Calculated properties

r2SCAN+rVV10 gives KNd2NbO6 (P21/c) a shear modulus of 48 GPa and a Young's modulus of 117 GPa.
DFT (r2SCAN) predicts that GdLuO₃ (Pba2, No. 32) has a shear modulus of 65 GPa and a Young's modulus of 172 GPa.